Simulation summary

Crystal  Symmetry  Functional  Result
MoFeNi2  I4/mmm  DFT-r2SCAN  elastic constant (C11) 257 GPa; elastic constant (C12) 179 GPa; elastic constant (C13) 185 GPa; elastic constant (C33) 338 GPa; elastic constant (C44) 136 GPa; elastic constant (C66) 152 GPa
VNbO5  Pnma, #62  DFT-r2SCAN  elastic constant (C44) 61.0 GPa; elastic constant (C55) 39.8 GPa; elastic constant (C66) 32.8 GPa
ZnNi3La3  Cmcm, #63  DFT-r2SCAN  elastic constant (C11) 99.2 GPa; elastic constant (C12) 61.9 GPa; elastic constant (C13) 60.0 GPa; elastic constant (C22) 85.5 GPa; elastic constant (C23) 64.0 GPa; elastic constant (C33) 78.2 GPa
C8H5F  P21  r2SCAN+rVV10  elastic constant (C46) 0.0 GPa
Rh6RuFe  P4/mmm, #123  DFT-r2SCAN  elastic constant (C11) 425 GPa; elastic constant (C12) 196 GPa; elastic constant (C13) 188 GPa; elastic constant (C33) 415 GPa; elastic constant (C44) 188 GPa; elastic constant (C66) 193 GPa
Ba3LaTe4  Cmmm  r2SCAN+rVV10  elastic constant (C44) 12.6 GPa; elastic constant (C55) 44.2 GPa; elastic constant (C66) 12.9 GPa
Zn2Rh3Si2  R-3m, #166  DFT-r2SCAN  elastic constant (C11) 287 GPa; elastic constant (C12) 163 GPa; elastic constant (C13) 122 GPa; elastic constant (C33) 233 GPa; elastic constant (C44) 47.5 GPa; elastic constant (C14) -2.7 GPa
Zn2Ag5Sr  Immm, #71  DFT-r2SCAN  elastic constant (C11) 79.1 GPa; elastic constant (C12) 56.3 GPa; elastic constant (C13) 51.2 GPa; elastic constant (C22) 123 GPa; elastic constant (C23) 57.3 GPa; elastic constant (C33) 92.5 GPa
La8Ge5Se  I-4  DFT-r2SCAN  elastic constant (C16) 0.1 GPa
AlRu2P  Cmcm, #63  DFT-r2SCAN  elastic constant (C44) 131 GPa; elastic constant (C55) 118 GPa; elastic constant (C66) -1.3 GPa
Ru4Bi3CaO14  C2, #5  DFT-r2SCAN  elastic constant (C46) 6.1 GPa
Ta2Ti4C5  C2/m, #12  DFT-r2SCAN  elastic constant (C11) 422 GPa; elastic constant (C12) 115 GPa; elastic constant (C13) 130 GPa; elastic constant (C22) 456 GPa; elastic constant (C23) 128 GPa; elastic constant (C33) 459 GPa
Al4CuPdSc2  Amm2, #38  DFT-r2SCAN  elastic constant (C11) 156 GPa; elastic constant (C12) 97.8 GPa; elastic constant (C13) 62.6 GPa; elastic constant (C22) 204 GPa; elastic constant (C23) 49.6 GPa; elastic constant (C33) 212 GPa
BaCaSnSb2  Cmc21  r2SCAN+rVV10  elastic constant (C44) 12.9 GPa; elastic constant (C55) 20.0 GPa; elastic constant (C66) 21.4 GPa
Ga6Mn2Hf3  Pmmn, #59  DFT-r2SCAN  elastic constant (C44) 61.6 GPa; elastic constant (C55) 74.2 GPa; elastic constant (C66) 77.7 GPa
Fe2Co13  P-1  DFT-r2SCAN  elastic constant (C24) -17.5 GPa; elastic constant (C25) 17.1 GPa; elastic constant (C26) 52.0 GPa; elastic constant (C34) -1.3 GPa; elastic constant (C35) -49.8 GPa; elastic constant (C36) -15.8 GPa
Sn3CuBa2  Fmmm, #69  DFT-r2SCAN  elastic constant (C44) 23.2 GPa; elastic constant (C55) 32.3 GPa; elastic constant (C66) 24.1 GPa
Ga2Fe2ScC  P4/mmm, #123  DFT-r2SCAN  elastic constant (C11) 287 GPa; elastic constant (C12) 64.1 GPa; elastic constant (C13) 76.2 GPa; elastic constant (C33) 181 GPa; elastic constant (C44) 62.1 GPa; elastic constant (C66) 69.4 GPa
Ag4SO4Te  P213, #198  DFT-r2SCAN  elastic constant (C11) 67.2 GPa; elastic constant (C12) 32.1 GPa; elastic constant (C44) 15.0 GPa
MoV2HfO6  R3, #146  r2SCAN+U  elastic constant (C15) 18.6 GPa
TaCuSi2  P4/nmm  DFT-r2SCAN  elastic constant (C11) 315 GPa; elastic constant (C12) 143 GPa; elastic constant (C13) 116 GPa; elastic constant (C33) 264 GPa; elastic constant (C44) 129 GPa; elastic constant (C66) 141 GPa
ZrMg6O8  Fm-3m, #225  DFT-r2SCAN  elastic constant (C11) 228 GPa; elastic constant (C12) 90.8 GPa; elastic constant (C44) 124 GPa
TaW  Imma  DFT-r2SCAN  elastic constant (C44) 105 GPa; elastic constant (C55) 82.5 GPa; elastic constant (C66) 83.3 GPa
ScHfTi2Sb2  I4mm  DFT-r2SCAN  elastic constant (C11) 144 GPa; elastic constant (C12) 87.1 GPa; elastic constant (C13) 80.4 GPa; elastic constant (C33) 199 GPa; elastic constant (C44) 49.1 GPa; elastic constant (C66) 111 GPa
Ag7Sc  Fm-3m, #225  DFT-r2SCAN  elastic constant (C11) 124 GPa; elastic constant (C12) 84.9 GPa; elastic constant (C44) 52.1 GPa
InNa2K3O4  P21/c, #14  DFT-r2SCAN  elastic constant (C44) 13.9 GPa; elastic constant (C55) 24.9 GPa; elastic constant (C66) 23.8 GPa; elastic constant (C15) 3.7 GPa; elastic constant (C25) -0.5 GPa; elastic constant (C35) 3.1 GPa
LaNi3Ga2  P6/mmm  DFT-r2SCAN  elastic constant (C11) 186 GPa; elastic constant (C12) 80.7 GPa; elastic constant (C13) 95.8 GPa; elastic constant (C33) 228 GPa; elastic constant (C44) 60.8 GPa
Al4Sc4Y5  C2/m, #12  DFT-r2SCAN  elastic constant (C46) -5.4 GPa
Zn4Ag2Y3  C2/m, #12  DFT-r2SCAN  elastic constant (C11) 115 GPa; elastic constant (C12) 58.8 GPa; elastic constant (C13) 49.3 GPa; elastic constant (C22) 138 GPa; elastic constant (C23) 59.9 GPa; elastic constant (C33) 105 GPa
epsilon-silver vanadium oxide  -  DFT-r2SCAN  elastic constant (C44) 51.5 GPa; elastic constant (C55) 21.2 GPa; elastic constant (C66) 24.4 GPa; elastic constant (C15) -8.5 GPa; elastic constant (C25) -8.9 GPa; elastic constant (C35) 1.3 GPa
AuBi2F12  P-1, #2  r2SCAN+rVV10  elastic constant (C24) 2.0 GPa; elastic constant (C25) -1.7 GPa; elastic constant (C26) -4.5 GPa; elastic constant (C34) 1.3 GPa; elastic constant (C35) -2.4 GPa; elastic constant (C36) -3.6 GPa
AgZnAl6  Amm2  DFT-r2SCAN  elastic constant (C44) 28.1 GPa; elastic constant (C55) 26.4 GPa; elastic constant (C66) 25.1 GPa